With a study of an altermagnet's splitting in HSE06 (with r2SCAN's k-mesh correction), we obtain for tetragonal La₂Cr₂O₃Se₂ (I4/mmm, #139) (remark: from a coarse k-mesh) an average altermagnetic splitting ⟨ΔE⟩ from HSE06 of 0.147 eV.

With PBEsol, we obtain for AlN: AlN with 1 Ge added, and 1 Al and 2 N removed, in charge state −1, structure 6d68fb a ΔE vs. initial structure of -0.77 eV.

Calculations on a sheet of rhombohedral Al₂SeS (R3m, #160) (2 layers) with MACE-MPA-0+D3(BJ) (machine-learned potential) yield a cleavage energy of 0.16 J/m2.

With DFT (PBEsol), we obtain for AsB3N4 (P-43m) an average volume per atom of 7.6 Å³ per atom.

With r2SCAN with the coupling to phonons, we obtain for ScTiN2 (R-3m) an electronic heat capacity coefficient γel (r2SCAN functional) of 4.52 mJ/(mol K²).

With PET-OMAD-S (machine-learned potential), we obtain for monoclinic InGaAl₂N₄ (Pm, #6) (1 + 1 superlattice) an average volume per atom of 11.9 Å³ per atom.

Calculations on β-LiAg (Pm3̄m, #221) with r2SCAN meta-GGA (remark: doubtful) yield an average vF of 9.471 10⁵ m/s.

With DFT-LDA, we obtain for a sheet of rhombohedral scandium sesquitelluride (R3̄m, #166) (1 layer) a surface electron affinity of 5.02 eV.

Calculations on beta-tellurium(VI) oxide with r2SCAN meta-GGA yield a Fröhlich electron–LO-phonon coupling constant α for the conduction band of 1.48, a binding energy of the large electron polaron of 105.6 meV, a hole Fröhlich coupling constant α of 4.49, a large hole polaron binding energy of 335.7 meV, a ⟨ħω_LO⟩ of 70 meV and a high-frequency dielectric constant ε∞ used in the polaron model of 4.54.

With r2SCAN meta-GGA, we obtain for NaZn4As3 (R3m) a net magnetization of 0.00 Bohr magnetons per atom.

Calculations on tetragonal Ru₂Al₃ (I4/mmm, #139) with DFT (PBEsol) yield an electron-phonon resistivity at 300 K of 8.9 μΩ·cm.

With DFT (PBEsol), we obtain for Pd2AuAgSn (P3m1) (on the lattice of Pd2AuInSn) a bulk resistivity × MFP, c direction of 14.47 10⁻¹⁶ Ω m².